First-principles data

Formula  Space group  Functional  Result
rhombohedral Nb$_{4}$Mo  R$\bar{3}$m  r²SCAN  cell volume (hexagonal axes) 261.7 Å³; number of atoms in the cell 15
TiV2Rh9  P-3m1  GAM  cell volume (12 atoms) 168.6 Å³
MgTa2Se4  Pnnm  GGA-PBEsol  cell volume 280.7 Å³; number of formula units Z 2; volume per atom 20.05 Å³
Al$_{3}$Pd$_{2}$Pr  No. 191  r²SCAN  cell volume (6 atoms) 109.6 Å³; volume per atom 18.26 Å³
monoclinic C$_{11}$H$_{10}$Br$_{2}$N$_{4}$  C2/c  r2SCAN+rVV10  cell volume 1196 Å³; number of formula units Z 4; volume per atom 11.07 Å³
alpha-quartz SiO2  P3221  GGA-PBE  cell volume (9 atoms) 114.8 Å³
trigonal GaAlBAs$_{3}$  P3m1  GGA-PBE  cell volume (Z = 2) 244.4 Å³
rhombohedral PbSi$_{3}$GeC$_{5}$  R3m  GGA-PBEsol  cell volume (hexagonal axes) 361.1 Å³; number of formula units Z 3; volume per atom 12.04 Å³
cubic SrZrF$_{6}$  Fm$\bar{3}$m  GGA-PBEsol  cell volume (Z = 4) 688.0 Å³
GaAlAs2  C2/m  PBEsol+D3(BJ)  cell volume 365.9 Å³; number of formula units Z 4
scheelite-type AgReO$_{4}$  -  r²SCAN  cell volume 333.4 Å³; number of formula units Z 4
tetragonal LiY$_{2}$Si$_{2}$  P4/mbm  MACE-MPA-0 (machine-learned potential)  cell volume 212.9 Å³; number of formula units Z 2; volume per atom 21.29 Å³